- hcp gallium [#194]: BEEF-vdW unit-cell volume 39.48 Å³, number of atoms in the cell 2
- Ga6Al2PAs7 [#8]: GGA-PBE cell volume V 746.0 Å³, number of atoms in the cell 32
- ordered Ta0.5Nb0.5C [#187]: r2SCAN meta-GGA volume of the unit cell 52.38 Å³, number of atoms in the cell 4, volume per atom 13.09 Å³
- Al3Ti2Hf2 [#191]: SCAN unit cell volume 123.1 Å³, number of formula units Z 1, volume per atom 17.59 Å³
- ordered Mg0.75Zn0.25Se [#121]: HISS cell volume V 404.5 Å³, number of atoms in the cell 16
- AuSr2P [#225]: GGA-PBEsol volume of the conventional unit cell (Z = 4) 408.1 Å³
- MoWS4 [#8]: PET-OMAD-S+D3(BJ) (machine-learned potential) unit cell volume 195.8 Å³, number of formula units Z 2
- Ba3Ag2Sb4 [C2/m]: r2SCAN meta-GGA conventional cell volume (18 atoms) 603.0 Å³
- MgHg2Se3 [Imm2]: r2SCAN meta-GGA volume of the conventional unit cell (12 atoms) 339.7 Å³
- Al4NiY [#63]: r2SCAN meta-GGA unit cell volume (Z = 4) 409.2 Å³, volume per atom 17.05 Å³
- Ti2N2O [Cmc21]: GGA-PBE unit cell volume (20 atoms) 334.3 Å³
- Rh2Ba [#227]: r²SCAN+rVV10 cell volume V (Z = 8) 477.1 Å³